When Br6PbTh [P-31c, No. 163] is calculated with DFT-PBEsol, the unit cell volume (Z = 2) is 576.4 Å³.
When Hf9Re2Al3 [P63/mmc] is calculated with DFT-r2SCAN, the volume of the unit cell (Z = 2) is 552.7 Å³.
When CuPtS2 [P4/mmm, No. 123] is calculated with DFT-r2SCAN, the unit-cell volume (4 atoms) is 60.89 Å³.
When Ge3Hf5Si [P63/mcm, No. 193] is calculated with BEEF-vdW, the unit cell volume is 331.2 Å³ and the number of atoms in the cell is 18.
When LaLuNb2O8 [Cm] is calculated with DFT-PBEsol, the unit cell volume (Z = 2) is 316.4 Å³ and the volume per atom is 13.18 Å³.
We ran PET-MAD-S 1.6+D3(BJ) (machine-learned potential) on K2NbO6Ta [P4mm, No. 99] and found that its unit cell volume (10 atoms) is 127.7 Å³.
We ran PET-OMAD-S+D3(BJ) (machine-learned potential) on Bi2O3 [Fd-3m] and found that its cell volume V (80 atoms) is 1316 Å³.
When AuMg4 [I4/mmm, No. 139] is calculated with DFT-r2SCAN, the conventional cell volume (Z = 2) is 204.5 Å³ and the volume per atom is 20.45 Å³.
When CMoNZr2 [C2, No. 5] is calculated with HSE12s, the unit cell volume (Z = 4) is 266.3 Å³.
We ran DFT-r2SCAN on AlAu2GaO4 [P-3m1, No. 164] and found that its unit cell volume is 92.72 Å³ and its number of formula units Z is 1.
When Al5As2P3 [I-4m2, No. 119] is calculated with PET-OMat-S (machine-learned potential), the unit cell volume (20 atoms) is 437.8 Å³.
When Al3Ga2N4P [Imm2, No. 44] is calculated with DFT-PBEsol, the volume of the unit cell is 245.3 Å³, the number of atoms in the cell is 20 and the volume per atom is 12.26 Å³.
When Ge [R-3m, No. 166] is calculated with DFT-PBEsol, the unit cell volume (hexagonal axes) is 56.96 Å³, the number of atoms in the cell is 3 and the volume per atom is 18.99 Å³.
When CHf2N4 [P-3m1, No. 164] is calculated with DFT-r2SCAN, the unit cell volume is 85.82 Å³, the number of atoms in the cell is 7 and the volume per atom is 12.26 Å³.
When Mo2PdTa3 [P4/mmm, No. 123] is calculated with DFT-r2SCAN, the unit cell volume is 99.96 Å³, the number of formula units Z is 1 and the volume per atom is 16.66 Å³.
We ran PET-OMAD-S+D3(BJ) (machine-learned potential) on AlCl5H2 [P1, No. 1] and found that its unit cell volume is 172.8 Å³, its number of formula units Z is 1 and its volume per atom is 21.59 Å³.
When Pt2S7TeTi2 [Cm, No. 8] is calculated with DFT-PBEsol, the cell volume V is 463.6 Å³, the number of atoms in the cell is 24 and the volume per atom is 19.32 Å³.
We ran SevenNet-0 (machine-learned potential) on AlO6Sr2Ta [P4/mmm, No. 123] and found that its unit-cell volume is 123.8 Å³, its number of formula units Z is 1 and its volume per atom is 12.38 Å³.
When CeGaIn6 [Fm-3m, No. 225] is calculated with DFT-r2SCAN, the cell volume V (32 atoms) is 817.3 Å³.
When In3AlN3As [Cm] is calculated with Hartree-Fock, the unit cell volume is 267.6 Å³ and the number of atoms in the cell is 16.
We ran r²SCAN+rVV10 on In2SCl4 [P-1] and found that its volume of the conventional unit cell is 356.3 Å³ and its number of formula units Z is 2.
We ran TM on CrIrRu5Ti [Amm2, No. 38] and found that its volume of the unit cell is 217.7 Å³ and its number of atoms in the cell is 16.
We ran DFT-PBEsol on BaCaO6Ti2 [P4/mmm, No. 123] and found that its cell volume V (10 atoms) is 119.6 Å³.
We ran r²SCAN-L on Au6CrHf [P4/mmm, No. 123] (remark: not the ground state) and found that its unit cell volume is 145.8 Å³ and its number of formula units Z is 1.
We ran DFT-HSE06 on CdN2Pb [I-42d, No. 122] and found that its unit-cell volume (Z = 4) is 268.5 Å³.
When Cs2NaAlBi2 [Ibam] is calculated with r²SCAN+rVV10, the cell volume (Z = 4) is 923.3 Å³.
We ran DFT-PBEsol on tetragonal BaTiO3 [P4mm] and found that its unit cell volume (Z = 1) is 64.06 Å³.
We ran DFT-PBEsol on BaGe2InPt [I4mm, No. 107] and found that its cell volume is 228.8 Å³, its number of atoms in the cell is 10 and its volume per atom is 22.88 Å³.
We ran DFT-r2SCAN on SiSn [P3m1, No. 156] and found that its volume of the conventional unit cell is 217.2 Å³ and its number of formula units Z is 4.
We ran DFT-r2SCAN on Cl2HfO5 [I212121, No. 24] and found that its unit cell volume (Z = 4) is 520.3 Å³.
We ran DFT-r2SCAN on Li2Se8Ti5 [C2/m, No. 12] and found that its volume of the conventional unit cell is 581.7 Å³ and its number of atoms in the cell is 30.
When CaNO2Sb [Ima2, No. 46] is calculated with DFT-r2SCAN, the unit cell volume is 248.3 Å³ and the number of atoms in the cell is 20.